DFT results

Crystal & Symmetry & Theory & Unit cell volume (hexagonal axes) [Å³] & Number of atoms in the cell & Volume per atom [Å³] \\
\hline
LiSc$_2$BiO$_6$ & R3 & r2SCAN+D3(BJ) & 358.8 & 30 & 11.96 \\